crystal, symmetry, observed, method, vibrational entropy at 50 K [J/(mol K)], vibrational entropy at 100 K [J/(mol K)], vibrational entropy at 200 K [J/(mol K)], vibrational entropy at 298 K [J/(mol K)], vibrational entropy at 600 K [J/(mol K)], vibrational entropy at 1000 K [J/(mol K)]
LiGaSe2, Pna21, -, r²SCAN, 17.2, 46.0, 94.4, 129.2, 195.6, 246.0
Nd2Ru2O7, Fd-3m, -, r²SCAN, 16, 56, 145, 223, 390, 526
Fe4Al3Si, P4/mmm, -, r²SCAN, 6.4, 35.2, 112.0, 176.0, 304.0, 404.0
AgCuAl2Te4, I-42m, -, r2SCAN+rVV10, 56.0, 130.4, 240.0, 313.6, 448.0, 549.6
Sc3Ti5N8, R-3m, -, r²SCAN, 3, 32, 133, 235, 470, 664
Mg2HgZn2Se5, I-4m2, -, r2SCAN+rVV10, 63, 149, 283, 374, 543, 669
BaZnCl4, Pnna, -, r2SCAN+rVV10, 40.2, 97.8, 181.8, 236.4, 338.4, 414.0
InTe, Fm-3m, InTe (I4/mcm): standard entropy 105.7 J/(mol K) (298 K), r2SCAN+rVV10, 20.8, 47.8, 80.0, 99.6, 134.2, 159.6
BaTm2NiO5, Immm, -, r2SCAN+U, 18.9, 65.7, 154.8, 224.1, 365.4, 476.1
wurtzite BP, P6_3mc, BP (F-43m): standard entropy 27 J/(mol K), r²SCAN, 0.2, 1.8, 9.8, 19.2, 44.8, 67.8
NdMg12, I4/mmm, -, r²SCAN, 34, 129, 296, 413, 632, 796
Ca2TeSe, R-3m, -, r2SCAN+rVV10, 16.8, 54.0, 111.6, 148.8, 217.2, 267.6
BaY2PtO5, P4/mbm, -, r²SCAN, 18.0, 65.7, 155.7, 225.0, 366.3, 477.0
ZrGeSeS3, Cmc2_1, -, r2SCAN+rVV10, 15.6, 53.4, 123.6, 175.2, 274.2, 349.2
Na3Ni(CO3)(PO4), P2_1/m, -, r2SCAN+U, 14, 64, 168, 250, 428, 580
KHC3O2, P2_1/c, -, r²SCAN, 13.3, 38.5, 81.2, 114.8, 193.2, 265.3
double perovskite Sr2YOsO6, -, -, r²SCAN, 17, 64, 157, 232, 387, 509
BaCeN2, P6_3/mmc, -, r²SCAN, 12.4, 40.4, 88.8, 123.2, 189.2, 239.2
Zn2VN3, Cmc2_1, -, r²SCAN, 6.6, 27.6, 72.6, 112.2, 199.8, 271.8
BaCl2·2H2O, P2_1/c, standard entropy 48.5 cal/(mol K) for BaCl2(H2O)2 (298 K), r²SCAN, 24.3, 70.2, 144.0, 198.0, 309.6, 400.5
Bi2In4S9, P-3c1, -, r²SCAN, 74, 195, 392, 526, 778, 968
Y2MnS4, Fd-3m, -, r²SCAN, 18.9, 64.4, 150.5, 212.1, 328.3, 416.5
IrSb2, P21/c, -, r²SCAN, 9.6, 35.1, 77.1, 104.7, 155.7, 193.8
Zn(HSO4)2, P2_1/c, -, r²SCAN, 20, 62, 143, 209, 367, 506